{"compound": "BiSc₇P₅", "space_group": "Cmcm", "method": "DFT (r2SCAN)", "ω_p [eV]": 2.19, "rms Fermi velocity ⟨v_F²⟩^(1/2) [×10⁵ m/s]": 3.53, "resistivity–mean free path product (ρλ) [×10⁻¹⁶ Ω m²]": 38.3, "smallest principal plasma frequency [eV]": 1.14, "ω_p,max [eV]": 2.71, "resistivity × MFP along the best axis [×10⁻¹⁶ Ω m²]": 25.1}
{"compound": "GaIn₄S₆", "space_group": "Cc", "method": "r2SCAN+rVV10", "ω_p [eV]": 1.72, "rms Fermi velocity ⟨v_F²⟩^(1/2) [×10⁵ m/s]": 4.50, "resistivity–mean free path product (ρλ) [×10⁻¹⁶ Ω m²]": 75.1, "smallest principal plasma frequency [eV]": 0.30, "ω_p,max [eV]": 2.52, "resistivity × MFP along the best axis [×10⁻¹⁶ Ω m²]": 34.8}
{"compound": "In₂Mg₃La", "space_group": "Immm", "method": "DFT (r2SCAN)", "ω_p [eV]": 2.17, "rms Fermi velocity ⟨v_F²⟩^(1/2) [×10⁵ m/s]": 4.62, "resistivity–mean free path product (ρλ) [×10⁻¹⁶ Ω m²]": 51.3, "smallest principal plasma frequency [eV]": 2.01, "ω_p,max [eV]": 2.30, "resistivity × MFP along the best axis [×10⁻¹⁶ Ω m²]": 47.8}
{"compound": "Ni2CuIn", "space_group": "I4/mmm", "method": "DFT (r2SCAN)", "ω_p [eV]": 6.09, "rms Fermi velocity ⟨v_F²⟩^(1/2) [×10⁵ m/s]": 7.48, "resistivity–mean free path product (ρλ) [×10⁻¹⁶ Ω m²]": 10.1, "smallest principal plasma frequency [eV]": 5.19, "ω_p,max [eV]": 7.56, "resistivity × MFP along the best axis [×10⁻¹⁶ Ω m²]": 6.62}
{"compound": "V₄Ta₂Ge₃N₃", "space_group": "C2/c", "method": "DFT (r2SCAN)", "ω_p [eV]": 2.68, "rms Fermi velocity ⟨v_F²⟩^(1/2) [×10⁵ m/s]": 2.60, "resistivity–mean free path product (ρλ) [×10⁻¹⁶ Ω m²]": 19.8, "smallest principal plasma frequency [eV]": 1.95, "ω_p,max [eV]": 3.01, "resistivity × MFP along the best axis [×10⁻¹⁶ Ω m²]": 16.3}
{"compound": "SnRh", "space_group": "P6/mmm", "method": "DFT (r2SCAN)", "ω_p [eV]": 5.44, "rms Fermi velocity ⟨v_F²⟩^(1/2) [×10⁵ m/s]": 8.96, "resistivity–mean free path product (ρλ) [×10⁻¹⁶ Ω m²]": 15.4, "smallest principal plasma frequency [eV]": 2.62, "ω_p,max [eV]": 8.67, "resistivity × MFP along the best axis [×10⁻¹⁶ Ω m²]": 6.27}
{"compound": "Ba6Te3SCl2", "space_group": "C2/m", "method": "r2SCAN+rVV10", "ω_p [eV]": 2.94, "rms Fermi velocity ⟨v_F²⟩^(1/2) [×10⁵ m/s]": 5.71, "resistivity–mean free path product (ρλ) [×10⁻¹⁶ Ω m²]": 33.2, "smallest principal plasma frequency [eV]": 2.85, "ω_p,max [eV]": 2.99, "resistivity × MFP along the best axis [×10⁻¹⁶ Ω m²]": 31.8}
{"compound": "Rh₉Y₄Ge₅", "space_group": "R3̄m", "method": "DFT (r2SCAN)", "ω_p [eV]": 3.37, "rms Fermi velocity ⟨v_F²⟩^(1/2) [×10⁵ m/s]": 3.99, "resistivity–mean free path product (ρλ) [×10⁻¹⁶ Ω m²]": 19.7, "smallest principal plasma frequency [eV]": 2.21, "ω_p,max [eV]": 4.92, "resistivity × MFP along the best axis [×10⁻¹⁶ Ω m²]": 10.8}
{"compound": "SnAgMg₆", "space_group": "P4/mmm", "method": "DFT (r2SCAN)", "ω_p [eV]": 6.58, "rms Fermi velocity ⟨v_F²⟩^(1/2) [×10⁵ m/s]": 9.97, "resistivity–mean free path product (ρλ) [×10⁻¹⁶ Ω m²]": 11.8, "smallest principal plasma frequency [eV]": 6.45, "ω_p,max [eV]": 6.85, "resistivity × MFP along the best axis [×10⁻¹⁶ Ω m²]": 11.2}
{"compound": "MgFeRhPd", "space_group": "F-43m", "method": "DFT (r2SCAN)", "ω_p [eV]": 4.75, "rms Fermi velocity ⟨v_F²⟩^(1/2) [×10⁵ m/s]": 4.35, "resistivity–mean free path product (ρλ) [×10⁻¹⁶ Ω m²]": 13.1, "degree of transport spin polarisation [%]": 53}
{"compound": "Sr2RhIrO6", "space_group": "C2/m", "method": "DFT (r2SCAN)", "ω_p [eV]": 1.14, "rms Fermi velocity ⟨v_F²⟩^(1/2) [×10⁵ m/s]": 1.72, "resistivity–mean free path product (ρλ) [×10⁻¹⁶ Ω m²]": 74.3, "smallest principal plasma frequency [eV]": 0.30, "ω_p,max [eV]": 1.56, "resistivity × MFP along the best axis [×10⁻¹⁶ Ω m²]": 38.9}
{"compound": "IrRu₂Y₃", "space_group": "P4/mmm", "method": "DFT (r2SCAN)", "ω_p [eV]": 5.94, "rms Fermi velocity ⟨v_F²⟩^(1/2) [×10⁵ m/s]": 7.30, "resistivity–mean free path product (ρλ) [×10⁻¹⁶ Ω m²]": 10.6, "smallest principal plasma frequency [eV]": 5.85, "ω_p,max [eV]": 5.99, "resistivity × MFP along the best axis [×10⁻¹⁶ Ω m²]": 10.2}
{"compound": "Hf2IrGa", "space_group": "P21/m", "method": "DFT (r2SCAN)", "ω_p [eV]": 2.37, "rms Fermi velocity ⟨v_F²⟩^(1/2) [×10⁵ m/s]": 3.31, "resistivity–mean free path product (ρλ) [×10⁻¹⁶ Ω m²]": 31.3, "smallest principal plasma frequency [eV]": 1.85, "ω_p,max [eV]": 3.01, "resistivity × MFP along the best axis [×10⁻¹⁶ Ω m²]": 21.3}
{"compound": "Ga₃InZn", "space_group": "I4mm", "method": "DFT (r2SCAN)", "ω_p [eV]": 7.70, "rms Fermi velocity ⟨v_F²⟩^(1/2) [×10⁵ m/s]": 12.0, "resistivity–mean free path product (ρλ) [×10⁻¹⁶ Ω m²]": 10.5, "smallest principal plasma frequency [eV]": 5.92, "ω_p,max [eV]": 8.44, "resistivity × MFP along the best axis [×10⁻¹⁶ Ω m²]": 8.93}
{"compound": "In₅Pt₃Ca₂", "space_group": "Cmc2₁", "method": "DFT (r2SCAN)", "ω_p [eV]": 3.54, "rms Fermi velocity ⟨v_F²⟩^(1/2) [×10⁵ m/s]": 4.74, "resistivity–mean free path product (ρλ) [×10⁻¹⁶ Ω m²]": 20.2, "smallest principal plasma frequency [eV]": 2.40, "ω_p,max [eV]": 4.60, "resistivity × MFP along the best axis [×10⁻¹⁶ Ω m²]": 12.5}
{"compound": "RhCo₂", "space_group": "C2/m", "method": "DFT (r2SCAN)", "ω_p [eV]": 5.47, "rms Fermi velocity ⟨v_F²⟩^(1/2) [×10⁵ m/s]": 4.17, "resistivity–mean free path product (ρλ) [×10⁻¹⁶ Ω m²]": 8.81, "smallest principal plasma frequency [eV]": 4.97, "ω_p,max [eV]": 6.03, "resistivity × MFP along the best axis [×10⁻¹⁶ Ω m²]": 6.43}